With MACE-MPA-0 (machine-learned potential), we obtain for Ti5Sn3 (#193) a unit-cell volume (16 atoms) of 307.5 Å³.

With SevenNet-l3i5 (machine-learned potential), we obtain for PbCl2 (#225) a volume of the conventional unit cell of 354.7 Å³ and a number of atoms in the cell of 12.

Calculations on Pb3SnMgTe5 (#160) with r2SCAN meta-GGA yield a unit cell volume (hexagonal axes, Z = 3) of 981.1 Å³.

With r2SCAN meta-GGA, we obtain for Tl4Pa3NpO12 (Im-3m) a unit cell volume of 664.4 Å³ and a number of formula units Z of 2.